Computed values

Formula  Space group  System  Functional  Result  experiment
SnWO5  Amm2  on the lattice of IrWO5  r2SCAN  lowest optical-branch frequency at the BZ center (negative for an imaginary mode) -189.2 1/cm  -
wurtzite boron phosphide  -  -  SOGGA11  lowest optical-branch frequency at the BZ center (negative for an imaginary mode) 200.6 1/cm; mean electronic dielectric constant ε∞ 9.530; long-wavelength index of refraction (isotropic average) 3.087; birefringence (ne − no) 0.081  BP (F-43m): refractive index 3.3 (at 496 nm, 298 K, Brewster angle); BP (zinc-blende, F-43m): electronic permittivity 8.2
Nb3Ru2Mo2  R-3m  -  PBEsol  lowest optical-branch frequency at the BZ center (negative for an imaginary mode) 128.3 1/cm; phonon-induced electrical resistivity parallel to the basal plane at 300 K 36.23 uOhm cm; c-axis electron-phonon resistivity at 300 K 43.56 uOhm cm; electron-phonon mass enhancement parameter λ 0.930; electronic MFP λe (T = 300 K) 2.963 nm  -
SrBr2  Fm-3m  on the lattice of BaBr2  revPBE0  lowest optical-branch frequency at the BZ center (negative for an imaginary mode) 54.43 1/cm  -
Fe3Ge  Pm-3m  +1.6% biaxial strain in the (001) plane, other dimensions held  SevenNet-l3i5 (machine-learned potential)  lowest optical-branch frequency at the BZ center (negative for an imaginary mode) 118.0 1/cm  -
YGaF6  R-3  on the lattice of InGaF6  PBEsol  lowest optical-branch frequency at the BZ center (negative for an imaginary mode) 132.2 1/cm; mean electronic dielectric constant ε∞ 2.316; long-wavelength index of refraction (isotropic average) 1.522; birefringence (ne − no) 0.002  -
RuPSe  P21/c  +1.5% biaxial strain in the (001) plane  PBEsol  lowest optical-branch frequency at the BZ center (negative for an imaginary mode) 131.7 1/cm  -